- HfTiN2 (space group P6_3/mmc): r2SCAN real dielectric function ε1(633 nm) -11, imaginary part of the dielectric constant at a wavelength of 633 nm 31
- BaAgIn2 (space group R3m): HSE06 min. optical phonon freq. at Γ (imag. as negative) 54.93 cm^-1
- CoNpI6 (space group C2/m): r2SCAN+U+rVV10 hole mass along the b-axis 2.7 m₀, valence-band hole effective mass at an angle of 3° to the reciprocal axis a* 3.0 m₀, mh* (3° from c) 23 m₀
- Sr4Ga2O7 (space group P2_1/c): r2SCAN elastic stiffness constant C44 30.1 GPa, elastic stiffness constant C55 46.0 GPa, elastic stiffness constant C66 51.0 GPa, elastic stiffness constant C15 -1.8 GPa, elastic stiffness constant C25 -4.1 GPa, elastic stiffness constant C35 -7.4 GPa
- Sr2LaWO6 (space group C2/m): r2SCAN+U minimum tungsten–oxygen bond distance d_min 1.93 Å, minimum lanthanum–oxygen bond distance d_min 2.35 Å, minimum strontium–oxygen bond distance d_min 2.54 Å
- Ca2PdAl3 (space group R-3m): HISS electronic DOS in a window of about ±0.4 eV centered on the Fermi energy 0.377 states/eV per atom
- YCrO4 (yttrium chromate(V)) (space group I4_1/amd): HSEsol C33 348 GPa, C44 53.7 GPa, C66 17.2 GPa
- HgZn4STe4 (space group R3m): Stillinger-Weber (force field) VRH shear modulus G 21.56 GPa, Hill-averaged Young's modulus 57.78 GPa, C11 90.66 GPa, C12 47.55 GPa, C13 42.90 GPa, C33 94.93 GPa